- BaMgPd<sub>2</sub> [Pmmn]: r2SCAN meta-GGA g(E<sub>F</sub>) 0.39 per eV per atom
- MgNi<sub>6</sub>Sb [Pmm2]: r2SCAN meta-GGA g(E<sub>F</sub>) 0.67 per eV per atom
- CuZn<sub>2</sub>F<sub>8</sub> [C2/m]: r2SCAN meta-GGA g(E<sub>F</sub>) 0.21 per eV per atom
- Pt<sub>6</sub>Ga<sub>8</sub>Ge [R-3]: r2SCAN meta-GGA g(E<sub>F</sub>) 0.19 per eV per atom
- Mg<sub>4</sub>TiTa<sub>3</sub>N<sub>8</sub> [R-3m]: r2SCAN meta-GGA g(E<sub>F</sub>) 0.25 per eV per atom
- Hf2Ru5AlB2 [P4/mbm]: r2SCAN meta-GGA g(E<sub>F</sub>) 0.55 per eV per atom
- MgZr<sub>4</sub>Ir<sub>5</sub> [P4/mmm]: r2SCAN meta-GGA g(E<sub>F</sub>) 0.54 per eV per atom
- Li3Pu3TaS8 [R-3m]: r2SCAN meta-GGA g(E<sub>F</sub>) 0.48 per eV per atom